DFT results

AM05 predicts that CuAl [R$\bar{3}$m] has a unit cell volume (hexagonal axes, Z = 3) of 79.77 Å³ and a volume per atom of 13.29 Å³.
r²SCAN predicts that Bi$_{3}$O$_{3}$(AsO$_{4}$) [R3m] has a conventional cell volume (hexagonal axes, 33 atoms) of 511.8 Å³.
PBEsol gives Al$_{4}$P$_{3}$N [Pm$\bar{3}$m] a cell volume V (8 atoms) of 114.0 Å³.
PET-OMat-S (machine-learned potential) gives Ni$_{6}$InGaN [P4$_{2}$/mmc] a volume of the unit cell of 208.0 Å³ and a number of formula units Z of 2.
PBEsol gives CuIr [P4/mmm] a unit cell volume of 25.84 Å³, a number of atoms in the cell of 2 and a volume per atom of 12.92 Å³.
r2SCAN+D3(BJ) predicts that As$_{4}$Te$_{3}$ [R$\bar{3}$m] has a unit cell volume (hexagonal axes) of 536.0 Å³, a number of formula units Z of 3 and a volume per atom of 25.52 Å³.
r²SCAN gives TaNb$_{2}$AlB$_{8}$ [P6/mmm] a cell volume (Z = 1) of 108.7 Å³.
r²SCAN gives Mg$_{3}$AgAl$_{3}$Si$_{2}$ [P$\bar{6}$2m] a unit cell volume of 159.0 Å³, a number of atoms in the cell of 9 and a volume per atom of 17.67 Å³.
OFR2 gives Ag$_{2}$CaGe [Fm$\bar{3}$m] a cell volume (16 atoms) of 309.6 Å³.
HSE06 predicts that Li$_{3}$Ba$_{2}$TaN$_{4}$ [C2/c] has a volume of the conventional unit cell (40 atoms) of 611.6 Å³.
optB88-vdW predicts that TaWS$_{4}$ [P$\bar{6}$m2] has a unit cell volume (6 atoms) of 114.6 Å³.
MACE-MPA-0 (machine-learned potential) gives TaTiWC3 [Imm2] a conventional cell volume of 126.8 Å³ and a number of formula units Z of 2.
PBE gives Ga$_{6}$BSi$_{2}$ [P$\bar{6}$2m] a unit cell volume (Z = 1) of 148.5 Å³ and a volume per atom of 16.50 Å³.
r²SCAN gives TaVMoC$_{2}$ [R3m] a conventional cell volume (hexagonal axes) of 172.2 Å³ and a number of atoms in the cell of 15.
PBEsol gives HfTi$_{4}$N$_{5}$ [I4/mmm] a cell volume of 196.0 Å³, a number of formula units Z of 2 and a volume per atom of 9.801 Å³.
PBEsol gives CaSc$_{2}$O$_{4}$ [Pnma] a volume of the unit cell of 325.0 Å³ and a number of formula units Z of 4.
r²SCAN predicts that YNi7Al4 [P4/mmm] has a volume of the unit cell (Z = 1) of 151.1 Å³.
PET-OMat-S+D3(BJ) (machine-learned potential) gives RbKLi$_{2}$Se$_{2}$ [P4mm] a volume of the unit cell of 146.8 Å³ and a number of formula units Z of 1.
r²SCAN gives PdGeF$_{6}$ [R$\bar{3}$] a unit cell volume (hexagonal axes) of 299.5 Å³ and a number of formula units Z of 3.
r²SCAN gives CrV(BO$_{3}$)$_{2}$ [R$\bar{3}$] a cell volume (hexagonal axes, 30 atoms) of 264.0 Å³.
LDA gives Cs$_{3}$AsS$_{4}$ [I$\bar{4}$3m] a volume of the unit cell (Z = 2) of 525.2 Å³.
PBE gives L12 CoNi3 [Pm-3m] a unit cell volume of 43.60 Å³ and a number of atoms in the cell of 4.
r²SCAN gives zircon ScVO$_{4}$ a unit-cell volume of 283.4 Å³ and a number of atoms in the cell of 24.
r²SCAN predicts that Fe3Pd [Fm-3m] has a unit cell volume of 206.2 Å³ and a number of formula units Z of 4.
rVV10 gives Sn3MgO4 [Amm2] a unit cell volume of 295.7 Å³ and a number of formula units Z of 2.
r²SCAN predicts that In$_{3}$Ga$_{3}$P$_{4}$Sb$_{2}$ [P3m1] has a cell volume of 310.1 Å³ and a number of formula units Z of 1.
PBE gives Ir$_{2}$NbAl [P6$_{3}$/mmc] a cell volume (8 atoms) of 128.3 Å³ and a volume per atom of 16.04 Å³.
r²SCAN predicts that cubic LaTiO$_{3}$ [Pm$\bar{3}$m] has a volume of the conventional unit cell (Z = 1) of 61.20 Å³.
PBEsol gives K$_{3}$NaMg$_{4}$Sb$_{4}$ [I4mm] a volume of the unit cell of 728.9 Å³ and a number of formula units Z of 2.
MACE-MPA-0 (machine-learned potential) gives SnHfO4 [Cmmm] a unit-cell volume (12 atoms) of 152.3 Å³.
rSCAN gives GeSi$_{2}$O$_{6}$ [C222] a conventional cell volume of 262.1 Å³ and a number of atoms in the cell of 18.
PBEsol gives Sc$_{3}$AlN$_{2}$ [P6$_{3}$/mmc] a unit cell volume of 170.9 Å³, a number of formula units Z of 2 and a volume per atom of 14.24 Å³.